Simulation summary

Within r²SCAN, Pt3 Sn4 Sr2 Zn1 (space group P-4m2) is found to have a 450 nm reflectance of 48 %, a 550 nm reflectance of 59 %, a 633 nm reflectance of 59 % and a 650 nm reflectance of 59 %.
NdZnSn (space group P63/mmc) was studied in r²SCAN, where its 450 nm reflectance equals 50 %, its 550 nm reflectance equals 47 %, its 633 nm reflectance equals 53 % and its 650 nm reflectance equals 55 %.
Within r²SCAN, TiPS (space group Immm) is found to have a 450 nm reflectance of 49 %, a 550 nm reflectance of 45 %, a 633 nm reflectance of 45 % and a 650 nm reflectance of 45 %.
Within r²SCAN, Cu1 In1 Sc2 (space group Fm-3m) is found to have a 450 nm reflectance of 39 %, a 550 nm reflectance of 46 %, a 633 nm reflectance of 49 % and a 650 nm reflectance of 49 %.
Within r²SCAN, Mg2 N1 Sn1 (space group P63/mmc) is found to have a 450 nm reflectance of 59 %, a 550 nm reflectance of 59 %, a 633 nm reflectance of 63 % and a 650 nm reflectance of 63 %.
Nb2 Pd9 Zn1 (space group P4/mmm) was studied in r²SCAN, where its 450 nm reflectance equals 59 %, its 550 nm reflectance equals 63 %, its 633 nm reflectance equals 64 % and its 650 nm reflectance equals 64 %.
Within r²SCAN, V6NiIr (space group Pm-3) is found to have a 450 nm reflectance of 62 %, a 550 nm reflectance of 66 %, a 633 nm reflectance of 68 % and a 650 nm reflectance of 68 %.
Within r²SCAN, Cr3 Si1 Ta2 (space group R-3m) is found to have a 450 nm reflectance of 57 %, a 550 nm reflectance of 59 %, a 633 nm reflectance of 60 % and a 650 nm reflectance of 60 %.
Within r²SCAN, Ta4GaC2As (space group P-6m2) is found to have a 450 nm reflectance of 48 %, a 550 nm reflectance of 47 %, a 633 nm reflectance of 50 % and a 650 nm reflectance of 51 %.
Within r²SCAN, Rh1 Zr2 (space group I4/mcm) is found to have a 450 nm reflectance of 53 %, a 550 nm reflectance of 61 %, a 633 nm reflectance of 57 % and a 650 nm reflectance of 57 %.
Within r²SCAN, NiPdGe (space group P-62m) is found to have a 450 nm reflectance of 49 %, a 550 nm reflectance of 52 %, a 633 nm reflectance of 54 % and a 650 nm reflectance of 55 %.
Bi1 C1 Sc2 (space group R-3m) was studied in r²SCAN, where its 450 nm reflectance equals 49 %, its 550 nm reflectance equals 50 %, its 633 nm reflectance equals 50 % and its 650 nm reflectance equals 50 %.
Au1 Mg2 Pd1 (space group P4/mmm) was studied in r²SCAN, where its 450 nm reflectance equals 72 %, its 550 nm reflectance equals 68 %, its 633 nm reflectance equals 78 % and its 650 nm reflectance equals 80 %.
Within r²SCAN, Ga2 In3 Mg1 (space group C2/m) is found to have a 450 nm reflectance of 84 %, a 550 nm reflectance of 83 %, a 633 nm reflectance of 82 % and a 650 nm reflectance of 82 %.
ordered YZnGe0.5Si0.5 (space group Pmmn) was studied in r²SCAN, where its 450 nm reflectance equals 42 %, its 550 nm reflectance equals 50 %, its 633 nm reflectance equals 49 % and its 650 nm reflectance equals 48 %.
Ag1 Ga1 Sr1 (space group C2/m) was studied in r²SCAN, where its 450 nm reflectance equals 54 %, its 550 nm reflectance equals 61 %, its 633 nm reflectance equals 61 % and its 650 nm reflectance equals 62 %.